Formula & Space group & Method & Result \\
\hline
W3MoS4TeSe3 & Pm, No. 6 & r2SCAN+D3(BJ) & unit cell volume 237.5 Å³; number of formula units Z 1 \\
RbZn3GaS5 & P2221, No. 17 & DFT-r2SCAN & unit cell volume (20 atoms) 432.6 Å³ \\
Fe3PtNi8 & Pmmm & EAM (force field) & unit cell volume 134.8 Å³; number of formula units Z 1 \\
CdPbSSe & R3m, No. 160 & DFT (LDA) & unit cell volume (hexagonal axes) 354.2 Å³; number of atoms in the cell 12 \\
Zr2TiNiPd3As4 & Pm, No. 6 & DFT-r2SCAN & unit cell volume (11 atoms) 188.6 Å³ \\
Sc3GaN4 & P4/mmm & DFT-PBE & unit cell volume 89.47 Å³; number of formula units Z 1 \\
Pb4SSeTe2 & Pmm2 & GFN1-xTB (tight binding) & unit cell volume 218.3 Å³; number of atoms in the cell 8 \\
Sc3ZrS4 & P2/c, No. 13 & DFT-r2SCAN & unit cell volume (16 atoms) 283.8 Å³ \\